First-principles data

r2SCAN's bands fitted to HSE06's (with spin-orbit coupling) run on trigonal Te₇S (space group P3₂21), temperature: 600, bands: hse06, carriers: electrons, doping: 19 finished: band gap of the bands used, in HSE06 with spin-orbit coupling = 0.50 eV
r2SCAN+rVV10 run on rhombohedral IrSF (space group R3m), T/K = 300 finished: lattice thermal conductivity = 32 W/(m K), isotopically pure lattice thermal conductivity = 32 W/(m K), lattice thermal conductivity in 100 nm grains = 15 W/(m K), lattice thermal diffusivity = 14 mm²/s, isochoric heat capacity = 2.26 MJ/(m³ K), heat capacity weighted anharmonic linewidth percent of frequency = 1.2
r2SCAN+rVV10 run on RbCuTe2 (space group P21/c), (001) surface finished: surface energy = 0.25 J/m²
r2SCAN+rVV10 run on cubic PbS(100)/orthorhombic Ba₂PdF₆(100) stack finished: work of separation = 0.70 J/m², shortest distance across = 2.42 Å, interface dipole = 0.01 eV
r2SCAN+rVV10 run on triclinic C₂₀H₁₆N₂O₂ (space group P1̄) finished: electron density of states mass = 4.3 m_e, effective density of conduction states at 300 K = 2.2e+20 per cm³, distance to the next conduction band = 1.18 eV, hole mass = 2.4 m_e, hole density of states mass = 4.2 m_e, effective density of valence states at 300 K = 2.1e+20 per cm³
hybrid DFT (HSE06) run on tetragonal La₂MnIr₄P₃ (space group P4̄m2) finished: theoretical band gap = 0.00 eV
DFT-PBEsol run on HfPb3O8 (space group Immm) finished: volume = 13.7 Å³ per atom
optB86b-vdW run on (110)-oriented orthorhombic ordered AgTe₀.₅S₀.₅ surface (space group Cmc2₁), thickness t = 12.2 Å finished: density of states within about 0.2 eV of the Fermi level = 0.145 states/eV per atom
DFT (r2SCAN) run on RbLiNbF6 (space group P-31c) finished: mean Bader charge (Rb) = 0.94 e, mean Bader charge (Li) = 0.92 e, mean Bader charge (Nb) = 2.71 e, mean Bader charge (F) = -0.76 e
OFR2 run on Ba2AuSi (space group R3m) finished: energy of formation = -0.56 eV per atom
PBEsol+DMFT run on CsRbNbCl4Br2 (space group I-4m2), +3% uniaxial strain along [001] finished: largest lasting moment of a d shell in the paramagnet = 0.926 μB, largest instantaneous moment of a d shell = 1.612 μB
r2SCAN with HSE06 band edges run on marrite (AgPbAsS₃), Ge(As) defect (remark: further charges may be stable) finished: transition level above valence band (+1/-1) = 0.58 eV, transition level below conduction band (+1/-1) = 1.50 eV
hybrid DFT (HSE06) run on SnS₁₋ₓTeₓ (x = 0.375) (space group Pnma), configurationally random alloy finished: theoretical band gap with spin-orbit coupling = 1.14 eV, theoretical least direct gap = 1.44 eV
DFT (r2SCAN) run on tetragonal MnFe₄B₂P (space group I4/mcm) finished: interband ε2 (0.5 eV) = 59, interband ε2 (0.75 eV) = 44, interband ε2 (1 eV) = 35, interband ε2 (1.25 eV) = 27, interband ε2 (1.5 eV) = 25, interband ε2 (2 eV) = 20
r2SCAN's bands fitted to HSE06's (with spin-orbit coupling) run on CuAlTe2 (space group I-42d), temperature: 600, bands: hse06, doping: 19 finished: band gap of the bands used, in HSE06 with spin-orbit coupling, negative for an overlap = 2.05 eV
DD-RSH-CAM run on monoclinic Ba₃P₂Se₈ (space group P2₁/c), As(Se) defect, crystallographic site 4e, x/a = 0.12, y/b = 0.55, z/c = 0.15 finished: transition level above valence band (0/-1) = 1.22 eV, transition level below conduction band (0/-1) = 1.23 eV
rVV10 run on rhombohedral H₄GeNCl₃ (space group R3), under 1 GPa (remark: doubtful: it relaxed to a cell whose proportions differ from the given one's by over 8%) finished: lowest optical phonon at the zone centre (negative if imaginary) = 63.70 cm⁻¹
r2SCAN and PBEsol+U run on 12R-Ba₄ZrRu₃O₁₂ finished: strongest infrared line = 500 cm-1, strongest infrared line's intensity = 15494 km/mol, total infrared intensity = 51675 km/mol
r2SCAN with hybrid band edges run on amorphous Hf2P2O9 on GaN (remark: a learned potential made the glass) finished: hole barrier = 1.748 eV
HISS+SOC run on (001)-oriented orthorhombic SrAg₂GeS₄ surface (space group I222), thickness t = 3.8 Å finished: theoretical band gap = 3.34 eV [measured: bulk SrAg2GeS4 (tetragonal): band gap = 1.73 eV]
r2SCAN+rVV10 run on triclinic C₁₄H₈BrFe₂NO₆S₂ (space group P1̄) finished: energy above hull = 312 meV/atom, cohesive energy = 5.19 eV/atom, density = 2.11 g/cm³
AM05 run on orthorhombic Ga₃AlAsSbP₂ (space group Pmm2) (remark: doubtful) finished: mean electron mass = 0.11 electron masses
DFT (r2SCAN) run on tetragonal Ca₅PdZn₄ (space group P4/mmm) finished: reflectance (450 nm) = 50 %, reflectance (550 nm) = 51 %, reflectance (633 nm) = 70 %, reflectance (650 nm) = 73 %
DFT (r2SCAN) run on triclinic Ta₈Nb₅ (space group P1̄) finished: states at the Fermi level = 1.23 per eV per atom